Calculated properties

Within r²SCAN, the (110) facet of two-layer pseudowollastonite (CaSiO3) (top layer a half-occupied layer of CaO2, then O, CaSiO, O, O, CaSi and 2 O, from the bulk band edges) is found to have a surface ionization energy of 6.55 eV. The (110) surface of Ba2Cu3VS6 [C2/c] (ending in S over S and Ba, from the bulk band edges) was studied in r²SCAN, where its surface ionization energy equals 4.86 eV.